crystal  symmetry  functional  result
CaInCl3  Cmcm  r2SCAN  unit cell volume 571.3 Å³; number of atoms in the cell 20
KCuS  Pnma  r2SCAN+rVV10  conventional cell volume (Z = 4) 343.3 Å³
Ti5C3P2  R-3m  SOGGA  volume of the unit cell (hexagonal axes) 349.8 Å³; number of formula units Z 3; volume per atom 11.66 Å³
KTiCd5  P-1, #2  r2SCAN  volume of the conventional unit cell 1639 Å³; number of formula units Z 10